Crystal & Symmetry & Case & Functional & Result \\
\hline
CuMnVO$_4$ & No. 63 & - & r2SCAN+U & C$_V$,m at 50 K 30.1 J/(mol K); C$_V$,m at 100 K 68.6 J/(mol K); C$_V$,m at 200 K 114.1 J/(mol K); C$_V$,m at 298 K 137.2 J/(mol K); C$_V$,m at 600 K 162.4 J/(mol K); C$_V$,m at 1000 K 170.1 J/(mol K) \\
Zr$_5$AlSn$_3$ & No. 193 & - & ab initio molecular dynamics (r2SCAN, at a learned potential's melting point) & melting enthalpy ΔH$_m$ from first-principles molecular dynamics 352.8 kJ/mol; volume change on melting 8.2 %; volume per atom of the crystalline phase at the predicted melting temperature (DFT-MD) 23.14 Å³/atom; density ρ in the molten state at the predicted melting temperature (ab initio MD) 6.19 g/cm³; liquid-phase Fermi-level DOS from first-principles molecular dynamics at the computed melting point 0.88 per eV and atom \\
Y$_4$Ag$_3$Zn & No. 123 & - & r²SCAN & energy above the convex hull 0.0 meV/atom; E$_{coh}$ 3.66 eV per atom; density of states at the Fermi energy 0.59 per eV per atom; unrenormalized Sommerfeld coefficient γ$_0$ 11.20 mJ/(mol K²); density 6.57 g/cm³ \\
Y$_2$W$_2$O$_7$ & No. 12 & - & r2SCAN+U & C$_V$,m at 50 K 35 J/(mol K); C$_V$,m at 100 K 92 J/(mol K); C$_V$,m at 200 K 173 J/(mol K); C$_V$,m at 298 K 214 J/(mol K); C$_V$,m at 600 K 256 J/(mol K); C$_V$,m at 1000 K 267 J/(mol K) \\
amorphous Sb$_{0.31}$Se$_{0.69}$ & - & - & r2SCAN+rVV10 & vibrational entropy at 300 K 5.41 k_B per atom; zero-point energy (ZPE) 22.0 meV/atom \\
PdNi$_6$Si$_4$ & No. 156 & at the lattice parameters of PdNi$_6$Ge$_4$ & PBEsol+DMFT & electronic heat capacity coefficient 21.91 mJ/(mol K²) \\
TiCuSiP & No. 129 & - & PBEsol+DMFT & electronic heat capacity coefficient 2.664 mJ/(mol K²) \\
Al$_2$BAs$_3$ & No. 119 & - & GGA-PBEsol & wavenumber of the lowest-lying optical phonon at the Brillouin zone centre (negative if imaginary) 80.51 cm-1; isotropically averaged linear thermal expansion coefficient (TEC) at 300 K 4.524 ×10⁻⁶ K⁻¹; thermodynamic Grüneisen parameter γ$_{th}$ at 300 K 0.650; isobaric heat capacity C$_p$ at T = 300 K 126.96 J/(mol K); 298.15 K entropy 147.90 J/(mol K) \\